Simulation summary

Compound  Space group  Functional  Néel transition temperature [K]  Mean-field transition temperature TMF [K]  θCW [K]  Magnon band width [meV]  Fastest spin-wave speed [km/s]
CuGdBaSeS2  Cmcm  r2SCAN+rVV10  1.4  3.8  -4.9  0.28  0.15
Tl3Mn2Cl7  I4/mmm  r2SCAN+U+rVV10  75  147  -175  15  7.5